Calculated properties

DFT-r2SCAN predicts that CSi11 (P3m1) has a unit-cell volume (Z = 1) of 222.2 Å³.

DFT-PBE gives BiInO2Se (I4mm) a unit-cell volume of 181.9 Å³, a number of formula units Z of 2 and a volume per atom of 18.19 Å³.

PET-OMAD-S (machine-learned potential) gives InAl4PAs4 (Cm) a unit-cell volume of 466.1 Å³ and a number of atoms in the cell of 20.

DFT (LDA) predicts that MgYCu4 (F-43m) has a unit-cell volume (Z = 4) of 345.5 Å³.

DFT-r2SCAN gives LuGa3 (P63/mmc) a unit-cell volume (8 atoms) of 146.2 Å³.

rev-vdW-DF2 gives SnGeSSe (Pmc21) a unit-cell volume of 193.3 Å³ and a number of formula units Z of 2.

PET-OMAD-S (machine-learned potential) gives normal spinel MgAl2O4 a unit-cell volume of 533.7 Å³ and a number of formula units Z of 8.

r2SCAN+rVV10 gives La2YScTe4 (P2/m) a unit-cell volume of 242.2 Å³, a number of formula units Z of 1 and a volume per atom of 30.27 Å³.

DFT-r2SCAN predicts that Cu2InGaSe2Te2 (C2) has a unit-cell volume (16 atoms) of 415.1 Å³.

DFT (LDA) predicts that GaS (C2/m) has a unit-cell volume of 497.0 Å³ and a number of atoms in the cell of 24.

PET-OMAD-S (machine-learned potential) predicts that MgTaRuCu (P4/nmm) has a unit-cell volume (8 atoms) of 122.7 Å³.

DFT-r2SCAN gives Ag3Sn (Imm2) a unit-cell volume of 151.9 Å³ and a number of atoms in the cell of 8.